First-principles data

We ran RPA@r2SCAN on TiMnRhGe (F-43m) and found that its formation energy is -0.6 eV/atom.

When RbKSe6At2 (R3) is calculated with PET-MAD-S 1.6 (machine-learned potential) (remark: without LO-TO splitting), the highest zone-center phonon frequency is 269 cm-1.

When rhombohedral Ni₃MnSe₆ (R3, No. 146) is calculated with r2SCAN meta-GGA, the resistivity times mean free path along worst axis is 53.1 ×10⁻¹⁶ Ω m².

We ran r2SCAN meta-GGA on ZrVZn (Imma) and found that its largest atomic moment is 1.65 μB, its magnetisation is 0.00 T, its size of the spin polarisation at Fermi level is 0.00 % and its lead of parallel spins over the best other order is -47 meV per magnetic atom.